Simulation summary

When Na2Te4O9 (P-1) is calculated with r2SCAN, the formation energy is -1.30 eV/atom.
When cubic ordered V₃Ge₀.₅Sn₀.₅ (Pm3̄) is calculated with rVV10 (remark: doubtful: it includes the strain energy of another functional's geometry), the formation energy is -0.11 eV/atom.